SrAl (No. 139), cell parameters taken from BaAl by LDA+SOC → density of states within about 0.2 eV of the Fermi energy 0.695 states/eV per atom
AuSn4Sb (R-3m) by HSE → density of states within about 0.2 eV of the Fermi energy 0.389 states/eV per atom
MgMn2Au3 (No. 123) by HSE (remark: not the ground state) → density of states within about 0.2 eV of the Fermi energy 0.297 states/eV per atom, spin polarisation in the vicinity of the Fermi level -21.66 %, maximum atom-resolved spin moment 4.514 μ_B
ScLiZnAl (No. 216) by HSE → density of states within about 0.2 eV of the Fermi energy 0.306 states/eV per atom, average Fermi velocity 7.320 10⁵ m/s, Hill shear modulus 49.45 GPa, Hill Young's modulus EH 120.2 GPa, second-order elastic constant C11 112.9 GPa, second-order elastic constant C12 49.20 GPa
LaScPt2Zn (No. 119) by r²SCAN → density of states within about 0.2 eV of the Fermi energy 0.675 states/eV per atom, Drude ħω_p (rms average over x, y and z) 3.763 eV, basal-plane Drude plasma energy ħω_p 3.892 eV, intraband plasma frequency ωp (E ∥ c) 3.490 eV, product of resistivity and electron mean free path, averaged over directions 14.43 10⁻¹⁶ Ω m², basal-plane ρλ 13.03 10⁻¹⁶ Ω m²
UReB3 (No. 194), uniaxially strained by +0.8% along [11-20] by r2SCAN+SOC → density of states within about 0.2 eV of the Fermi energy 0.819 states/eV per atom, strain energy 1.243 meV/atom, uniaxial stress σ (positive in tension) 4.099 GPa
WMo, (100)-oriented film, ~8 Å thick by r²SCAN → density of states within about 0.2 eV of the Fermi energy 0.980 states/eV per atom
Cu4Al (R-3m), +1.8% shear strain between [0001] and [11-20] by LAK → density of states within about 0.2 eV of the Fermi energy 0.301 states/eV per atom
CuSn2 (No. 12) by PBEsol+SOC → density of states within about 0.2 eV of the Fermi energy 0.368 states/eV per atom
CaNiZn (No. 74), cell parameters taken from CaNiAu by HSEsol → density of states within about 0.2 eV of the Fermi energy 0.492 states/eV per atom
HfFeBC (No. 129), +3% biaxial strain parallel to (001) by GGA-PBEsol (remark: not the ground state) → density of states within about 0.2 eV of the Fermi energy 0.392 states/eV per atom, spin polarisation in the vicinity of the Fermi level -56.01 %, maximum atom-resolved spin moment 1.356 μ_B, E_MAE (easy axis > 0) 0.061 meV/atom, MAE density (easy axis if positive) 0.916 MJ/m³, orbital part of the moment on the most strongly magnetic element 0.049 μ_B
Lu2Co2Al (No. 71) by optB88-vdW → density of states within about 0.2 eV of the Fermi energy 0.747 states/eV per atom
iron disilicide (No. 123), uniaxially strained by +1% along [001] by LAK → density of states within about 0.2 eV of the Fermi energy 0.381 states/eV per atom, average Fermi velocity 2.627 10⁵ m/s, strain energy 1.715 meV/atom, uniaxial stress σ (positive in tension) 4.415 GPa
Cd3SnTe4 (No. 221), +2.25% shear deformation between [110] and [001] by r²SCAN → density of states within about 0.2 eV of the Fermi energy 0.174 states/eV per atom, strain energy 0.957 meV/atom, σ_shear 0.474 GPa
HfTiCN (R3m) by HSE → density of states within about 0.2 eV of the Fermi energy 0.231 states/eV per atom, average Fermi velocity 8.286 10⁵ m/s
AuAgPdSn (No. 40) by r2SCAN+rVV10 → density of states within about 0.2 eV of the Fermi energy 0.371 states/eV per atom
RePd5 (Cmmm) by TM → density of states within about 0.2 eV of the Fermi energy 0.937 states/eV per atom
Hf2NbMo3 (No. 166), -1% biaxial strain parallel to (0001) by r²SCAN → density of states within about 0.2 eV of the Fermi energy 0.558 states/eV per atom, strain energy 3.841 meV/atom, mean biaxial stress (tension positive) -3.285 GPa
Ca2RuNi2 (No. 71) by AM05 → density of states within about 0.2 eV of the Fermi energy 0.947 states/eV per atom
VNi2Si2 (No. 139) by r²SCAN → density of states within about 0.2 eV of the Fermi energy 0.311 states/eV per atom, spin polarisation in the vicinity of the Fermi level -55.56 %, maximum atom-resolved spin moment 1.083 μ_B
Ir2Si3 (No. 164) by HSEsol → density of states within about 0.2 eV of the Fermi energy 0.184 states/eV per atom, Hill shear modulus 61.39 GPa, Hill Young's modulus EH 169.8 GPa, second-order elastic constant C11 315.3 GPa, second-order elastic constant C12 230.6 GPa, second-order elastic constant C13 186.9 GPa
nickel diantimonide (No. 58) by mBEEF → density of states within about 0.2 eV of the Fermi energy 0.411 states/eV per atom
Cr2TaWN4 (No. 156) by r²SCAN (remark: doubtful: the average over energy may be far from the value at the Fermi level itself, and can even change the other way) → density of states within about 0.2 eV of the Fermi energy 0.390 states/eV per atom
Nb3Pb2 (No. 127) by DFT-LDA → density of states within about 0.2 eV of the Fermi energy 0.776 states/eV per atom
TaWS2Se2 (P3m1), +1% biaxial strain in the (0001) plane by HLE17 → density of states within about 0.2 eV of the Fermi energy 0.495 states/eV per atom
Sn4SiGe3 (No. 160), uniaxially strained by +1.5% along [0001] by r²SCAN → density of states within about 0.2 eV of the Fermi energy 0.107 states/eV per atom, strain energy 1.905 meV/atom, uniaxial stress σ (positive in tension) 1.490 GPa
Hg2B (No. 164) by OFR2 → density of states within about 0.2 eV of the Fermi energy 0.337 states/eV per atom
AlLa (No. 221) by AM05 → density of states within about 0.2 eV of the Fermi energy 0.435 states/eV per atom, average Fermi velocity 4.123 10⁵ m/s
PtAl3 (No. 63) by TPSS → density of states within about 0.2 eV of the Fermi energy 0.269 states/eV per atom
SrCaAg (C2/m), (110) surface, 8.1 Å film by HISS → density of states within about 0.2 eV of the Fermi energy 0.622 states/eV per atom
(010) Li3OsO4 surface (No. 12), film thickness 4.3 Å by HSE (remark: not the ground state) → density of states within about 0.2 eV of the Fermi energy 0.189 states/eV per atom, spin polarisation in the vicinity of the Fermi level 100 %, maximum atom-resolved spin moment 1.120 μ_B
NaNi2AlSe4 (I-42m) by GGA-PBEsol → density of states within about 0.2 eV of the Fermi energy 0.373 states/eV per atom, Hill shear modulus 14.91 GPa, Hill Young's modulus EH 41.04 GPa, second-order elastic constant C11 115.0 GPa, second-order elastic constant C12 80.42 GPa, second-order elastic constant C13 45.18 GPa